DFT results

Crystal & Space group & Method & Effective hole mass in the layer plane [mₑ] & Density of states effective mass of holes [mₑ] & N$_{v}$ at 300 K [cm⁻³] & Valence-band separation E$_{v1}$ − E$_{v2}$ within the VBM spin channel [eV] & ΔE to VB top of opposite spin [eV] \\
\hline
Mn$_{4}$Co$_{2}$CaO$_{12}$ & P1, triclinic & r2SCAN+U+rVV10 & 3.0 & 10 & 8e+20 & 0.26 & 0.45 \\
C$_{2}$H$_{8}$CuMoN$_{2}$O$_{4}$ & P2$_{1}$/c, monoclinic & r2SCAN+rVV10 & 38 & 17 & 1.8e+21 & 0.00 & 0.09 \\